DFT results

MgSbF5 (P2_1/c) was studied in an optimally tuned hybrid (PBE-based, with a spin-orbit correction), where its calculated excess of the least direct gap over the band gap, by the optimally tuned hybrid equals 0.00 eV.
Within an optimally tuned hybrid (PBE-based, with a spin-orbit correction), LuYO2(O2) (Cm) is found to have a calculated excess of the least direct gap over the band gap, by the optimally tuned hybrid of 0.16 eV.
Within an optimally tuned hybrid (PBE-based, with a spin-orbit correction), Li5AsO (P21/m) is found to have a calculated excess of the least direct gap over the band gap, by the optimally tuned hybrid of 0.00 eV.